Calculated properties

B8P7N (P3m1) | GFN1-xTB (tight binding) | unit-cell volume 178.0 Å³ | number of atoms in the cell 16
RuMoN2 (P3m1) | DFT (PBE) | conventional cell volume 82.32 Å³ | number of atoms in the cell 8
CaAg6Pb2 (P4/mmm) | HSEsol+SOC | volume of the conventional unit cell 193.6 Å³ | number of atoms in the cell 9
Ca2Cu (I4/mmm) | SCAN | volume of the unit cell 170.4 Å³ | number of formula units Z 2
NaScSe2 (R-3m) | r2SCAN+rVV10 | unit-cell volume (hexagonal axes, 12 atoms) 270.7 Å³ | volume per atom 22.56 Å³
CoAgCu3 (R3m) | MACE-MPA-0 (machine-learned potential) | cell volume (hexagonal axes, 15 atoms) 197.3 Å³
SrRhGe2Si (I4mm) | DFT (r2SCAN) | volume of the conventional unit cell 194.4 Å³ | number of atoms in the cell 10
2H β-gallium(II) selenide | PBE+D4 | cell volume V (8 atoms) 193.3 Å³
Ba2CaB2Se6 (C2/m) | PET-OMAD-S (machine-learned potential) | cell volume V (22 atoms) 584.0 Å³
Ge2Al2S5 (P-3m1) | DFT-LDA | unit cell volume 162.2 Å³ | number of atoms in the cell 9
ZnGaAlS4 (I-4) | r2SCAN+rVV10 | cell volume (14 atoms) 287.7 Å³
Y2Nb2C3 (R-3m) | DFT (r2SCAN) | unit cell volume (hexagonal axes, Z = 3) 321.3 Å³